Calculated properties

[r²SCAN] Nb4VCrC2N4 (#8): unit cell volume (Z = 2) = 245.7 Å³
[GFN1-xTB (tight binding)] TiMoS3Se (#156) (remark: doubtful: it relaxed to a cell whose proportions differ from the given one's by over 8%): unit cell volume (12 atoms) = 217.2 Å³
[HSE06] Ga2SiTe (#115): conventional cell volume (4 atoms) = 103.6 Å³
[vdW-DF] Sr2ZrRuO6 (#87): cell volume = 274.9 Å³, number of formula units Z = 2, volume per atom = 13.74 Å³
[MACE-MPA-0+D3(BJ) (machine-learned potential)] ScGaAl2N4 (#10): cell volume = 74.69 Å³, number of formula units Z = 1, volume per atom = 9.336 Å³
[PET-OMat-S (machine-learned potential)] Ni4SiGe3 (#6): volume of the unit cell (8 atoms) = 106.1 Å³, volume per atom = 13.26 Å³
[r²SCAN] Sc2Pd3Ag4 (#12): unit cell volume (Z = 2) = 304.6 Å³
[r²SCAN+U+rVV10] Co2IBr2Cl (#17): volume of the unit cell = 358.4 Å³, number of atoms in the cell = 12
[PET-OMAD-S (machine-learned potential)] Mo6SnGe (Pm-3): unit cell volume = 124.1 Å³, number of atoms in the cell = 8
[r²SCAN] KZr2NiIr3PdAl2SbAs (#160): volume of the conventional unit cell (hexagonal axes, 36 atoms) = 680.0 Å³, volume per atom = 18.89 Å³
[r²SCAN] Sc2PdNi3Al2 (P3m1): volume of the conventional unit cell (Z = 1) = 120.6 Å³
[LDA] Cd2SSe (#115): cell volume V = 103.7 Å³, number of atoms in the cell = 4
[HSE12] Sr2Pd3ZnGe4 (#115): unit-cell volume = 198.5 Å³, number of atoms in the cell = 10
[r²SCAN] HfZrZn (I4mm): unit-cell volume = 119.8 Å³, number of atoms in the cell = 6, volume per atom = 19.97 Å³
[r²SCAN] CaZrNbIr2 (#119): conventional cell volume (Z = 2) = 214.4 Å³, volume per atom = 21.44 Å³
[MS2] AlMn (#123) (remark: not the ground state): unit cell volume (2 atoms) = 25.36 Å³
[HSE06] PtSn4 (#68): volume of the conventional unit cell (Z = 4) = 472.3 Å³
[PBE+U] LiTmV2O6 (#15): unit-cell volume (Z = 4) = 448.4 Å³
[GGA-PBE] Al4AsSb3 (#160): cell volume V (hexagonal axes, 24 atoms) = 688.1 Å³
[mBEEF] TaAlPt4 (#216): conventional cell volume = 378.0 Å³, number of atoms in the cell = 24
[r²SCAN+rVV10] PbCdI2Br2 (#12): volume of the conventional unit cell (Z = 2) = 428.4 Å³, volume per atom = 35.70 Å³
[r²SCAN] Sc2VC2 (#164): cell volume = 66.85 Å³, number of formula units Z = 1
[r²SCAN] Sc4AsSe3 (P63/mmc): unit-cell volume (16 atoms) = 331.0 Å³
[r²SCAN+rVV10] AgAuSiSe3 (#9): unit cell volume = 583.0 Å³, number of formula units Z = 4